First-principles data

According to PET-OMat-S (machine-learned potential), PbHgMgGeAs₄ [#5] has a volume of the conventional unit cell of 454.3 Å³ and a number of formula units Z of 2.

At the SevenNet-l3i5 (machine-learned potential) level, purple plague (gold dialuminide) [#225] shows a volume of the conventional unit cell of 222.9 Å³ and a number of atoms in the cell of 12.

According to r2SCAN, Rh₆Sc₂B [#225] has a volume of the conventional unit cell of 505.2 Å³, a number of formula units Z of 4 and a volume per atom of 14.03 Å³.

According to PBE, Pb₆SeS₅ [#12] has a volume of the conventional unit cell of 662.3 Å³ and a number of atoms in the cell of 24.

According to PBE, Cu₂Ba [#191] has a volume of the conventional unit cell of 75.39 Å³ and a number of formula units Z of 1.

At the HSE06 level, Pt2Mo-type Ni₂V [#71] shows a volume of the conventional unit cell of 66.03 Å³, a number of atoms in the cell of 6 and a volume per atom of 11.01 Å³.

According to r2SCAN+rVV10, Ga₄Ge₉P₁₀Te₃ [#200] has a volume of the conventional unit cell (Z = 2) of 1072 Å³.

At the r2SCAN level, fluorite-type tin(IV) oxide [#225] shows a volume of the conventional unit cell of 130.9 Å³ and a number of atoms in the cell of 12.